| Formula | Space group | Method | Result |
|---|---|---|---|
| rhombohedral Sr₂PbV₂O₈ (strontium lead vanadium oxide) | #160 | r²SCAN shifted to the HSE06 gap | refractive index perpendicular to the c axis at 589 nm 2.15; index of refraction along c at a wavelength of 589 nm 2.18 |
| K3Sr2NpO6 | C2/m | r²SCAN shifted to the HSE06 gap | refractive index at 589 nm nearly normal to the ab plane 1.77; n(589 nm) at 7° from the a axis 1.81; RI at 589 nm (along b) 1.82 |
| NaPbSI | R3m | r²SCAN+rVV10 shifted to the HSE06 gap | refractive index perpendicular to the c axis at 589 nm 2.67; index of refraction along c at a wavelength of 589 nm 2.61 |
| monoclinic BiBO₃ | #14 | r²SCAN shifted to the HSE06 gap | refractive index at 589 nm at 52° to the c axis 2.03; RI at 589 nm (along b) 2.08; n(589 nm) at 33° from the a axis 2.12 |